Computed values

r²SCAN gives Zr2PCl2 in No. 164 a r2SCAN mean in-plane plasma frequency ωp,∥ of 5.36 eV.